Simulation summary

Sc2FePt3Si4 [P-4m2] was studied in r²SCAN, where its molecular-field ordering temperature equals 431 K, its Curie-Weiss temperature θ$_{CW}$ equals -536 K, its magnon bandwidth equals 151 meV and its largest spin-wave velocity equals 83 km s⁻¹.